First-principles data

According to PET-OMAD-S (machine-learned potential), BaCu2Se2 [I4/mmm] has a cell volume V of 206.7 Å³ and a number of formula units Z of 2.
At the PBE+D3 level, chalcopyrite AgGaTe₂ shows a cell volume V (16 atoms) of 491.9 Å³ and a volume per atom of 30.74 Å³.
According to r2SCAN, Be₇NbO₉F [C2, no. 5] has a cell volume V of 580.3 Å³ and a number of atoms in the cell of 72.
At the r2SCAN level, Rb3Tl2InO6 [C2/m] shows a cell volume V of 392.9 Å³ and a number of atoms in the cell of 24.
According to r2SCAN, TaW₃N₄ [Cmm2, no. 35] has a cell volume V (16 atoms) of 165.2 Å³ and a volume per atom of 10.32 Å³.
At the r2SCAN level, HfMnP₂ [P3̄m1, no. 164] shows a cell volume V (Z = 1) of 67.44 Å³ and a volume per atom of 16.86 Å³.
At the r2SCAN level, BaMnSb [P4/nmm, no. 129] (remark: not the ground state) shows a cell volume V (6 atoms) of 181.3 Å³.
At the r2SCAN level, Mn3FeSi4 [R3] shows a cell volume V (hexagonal axes) of 278.4 Å³ and a number of atoms in the cell of 24.
According to r2SCAN, Na₂GaBO₄ [P2₁/c, no. 14] has a cell volume V of 338.2 Å³, a number of atoms in the cell of 32 and a volume per atom of 10.57 Å³.
At the HSE06 level, InAl₆P₇ [R3m, no. 160] shows a cell volume V (hexagonal axes) of 888.5 Å³, a number of atoms in the cell of 42 and a volume per atom of 21.15 Å³.
At the r2SCAN level, GdRh2Zn [P4/mmm] shows a cell volume V of 65.96 Å³ and a number of formula units Z of 1.
At the MACE-MPA-0+D3(BJ) (machine-learned potential) level, Zn₄SeTe₃ [Pm, no. 6] shows a cell volume V (8 atoms) of 216.4 Å³.
According to HSE06, CuAl2-type AgIn₂ has a cell volume V of 273.1 Å³, a number of formula units Z of 4 and a volume per atom of 22.75 Å³.
According to revTPSS, MgTcC2 [R-3m] has a cell volume V (hexagonal axes) of 124.1 Å³ and a number of formula units Z of 3.
According to r2SCAN+rVV10, Ru₂Br₃Cl₃ [Pm, no. 6] has a cell volume V (8 atoms) of 194.0 Å³ and a volume per atom of 24.25 Å³.
At the PBEsol level, HfZrSiO₆ [P3m1, no. 156] shows a cell volume V of 88.18 Å³ and a number of atoms in the cell of 9.
According to rev-vdW-DF2, InSiTe3 [C2/m] has a cell volume V (Z = 4) of 634.1 Å³.
According to r2SCAN+rVV10, Al₂TeSe₄ [I4/m, no. 87] has a cell volume V (Z = 2) of 362.9 Å³.
At the sX-LDA level, 1T-TaS₂ [P3̄m1, no. 164] shows a cell volume V of 55.22 Å³, a number of atoms in the cell of 3 and a volume per atom of 18.41 Å³.
At the r2SCAN level, Ce₃Sn [Pm3̄m, no. 221] shows a cell volume V (4 atoms) of 115.8 Å³.
At the GAM level, WMo3P6Sb2 [Cm] shows a cell volume V of 370.2 Å³ and a number of formula units Z of 2.
At the r2SCAN level, Au₆Zn₁₂Ga [R3̄, no. 148] shows a cell volume V (hexagonal axes, 57 atoms) of 912.0 Å³.
At the MACE-MPA-0 (machine-learned potential) level, BaAcGaO₄ [I4mm, no. 107] shows a cell volume V of 211.1 Å³, a number of atoms in the cell of 14 and a volume per atom of 15.08 Å³.
At the r2SCAN+rVV10 level, Sb₄Se₅S [P1̄, no. 2] shows a cell volume V of 567.0 Å³, a number of formula units Z of 2 and a volume per atom of 28.35 Å³.